Computed values

amorphous O-Y (40 at.% Y, balance O), magnesium interstitial, mean over sites | HSE (remark: this method failed its lab check; a learned potential made the glass; only 3 of 6 sites gave a value) | defect U_eff, charge state +1: 0.11 eV
amorphous O-La-Hf (18.2 at.% La and 18.2 at.% Hf, balance O), copper interstitial, mean over sites | HSE (remark: this method failed its lab check; a learned potential made the glass) | defect U_eff, charge state +2: 1.29 eV | defect U_eff, charge state +1: 2.81 eV | defect U_eff, charge state 0: -0.90 eV
amorphous O-Zr-Al (18.2 at.% Zr and 18.2 at.% Al, balance O), aluminum vacancy, mean over sites | HSE (remark: this method failed its lab check; a learned potential made the glass) | defect U_eff, charge state -2: -0.31 eV